1. hexagonal Ca$_{2}$Mg$_{6}$Sn$_{3}$ [P$\bar{6}$2m, #189]: DFT-r2SCAN Re ε$_{r}$ at 633 nm wavelength 8.7, imaginary part of the dielectric constant at a wavelength of 633 nm 26
2. tetragonal P₂PrRu₂ [I4/mmm, #139]: DFT-r2SCAN Re ε$_{r}$ at 633 nm wavelength 5.6, imaginary part of the dielectric constant at a wavelength of 633 nm 12
3. tetragonal Pd$_{2}$Pt$_{3}$ [I4/mmm, #139]: DFT-r2SCAN Re ε$_{r}$ at 633 nm wavelength -24, imaginary part of the dielectric constant at a wavelength of 633 nm 21
4. hexagonal PdZn$_{2}$In [P6$_{3}$/mmc, #194]: DFT-r2SCAN Re ε$_{r}$ at 633 nm wavelength 0.66, imaginary part of the dielectric constant at a wavelength of 633 nm 28